MgZrZn in P4/nmm, No. 129, biaxially strained by +2.4% in the (001) plane
functional: r2SCAN
lattice constant a: 3.196 Å
lattice constant c: 11.51 Å
density: 5.111 g/cm³
mean distance to the nearest neighbour: 2.844 Å
shortest distance from Zr to its first shell of neighbours: 2.926 Å
longest distance from Zr to its first shell of neighbours: 3.219 Å

Ni3PtAl4 in Pmmm, No. 47, in the unit cell of Ru3PtAl4
functional: PBEsol
remark: without LO-TO splitting
highest zone-center phonon: 312 cm-1

MgSe2O5 in Pbcn, No. 60
functional: HSE06
calculated band gap: 4.40 eV

VMoB2 in Amm2, No. 38
functional: linear response in r2SCAN
electron-phonon coupling λ: 0.43

Rb3Pu3SnTe8 in R-3m, No. 166
functional: r2SCAN+rVV10
sizes of spin moments (with spin-orbit coupling, Pu): 4.67 μB
net spin moment (with spin-orbit coupling): 14.01 μB per formula unit

HfPdGa2 in Pnma, No. 62
functional: r2SCAN
formation energy: -0.65 eV/atom

ScRu6Ga5 in Immm
functional: r2SCAN
shear modulus: 98.1 GPa
Young's modulus: 254 GPa
Poisson ratio: 0.29
density: 9.92 g/cm³
hydrostatic bulk modulus: 206 GPa
universal anisotropy index: 0.12

Ti3Ni4Si4 in C2/m, neutral Ti vacancy (13-fold site), 33-atom cell, from the pure elements
functional: r2SCAN
formation energy: 3.70 eV